{"compound": "cesium sodium rhodium fluoride (Cs2NaRhF6)", "space_group": "Fm-3m", "method": "PBEsol", "E_f [eV atom⁻¹]": -2.43}
{"compound": "CaCeV2O8", "space_group": "I-4m2", "method": "HSE06", "E_f [eV atom⁻¹]": -2.92}
{"compound": "gold antimonide (Au2Sb3)", "space_group": "R-3m", "method": "r2SCAN+D4", "E_f [eV atom⁻¹]": -0.02}
{"compound": "barium cadmium aluminum sulfide (BaCd4Al12S21)", "space_group": "Fmm2", "method": "r2SCAN+rVV10", "E_f [eV atom⁻¹]": -1.22}
{"compound": "magnesium cadmium zinc sulfide (MgCd4ZnS6)", "space_group": "P3m1", "method": "PET-MAD-S 1.6 (machine-learned potential)", "E_f [eV atom⁻¹]": -0.99}
{"compound": "LaPd2SbAs", "space_group": "P4/nmm", "method": "r2SCAN", "E_f [eV atom⁻¹]": -1.01}
{"compound": "KAc(CN2)2", "space_group": "I422", "method": "r2SCAN", "E_f [eV atom⁻¹]": -0.82}
{"compound": "intermetallic LiAgCu", "space_group": "P3m1", "method": "HSE06", "E_f [eV atom⁻¹]": 0.00}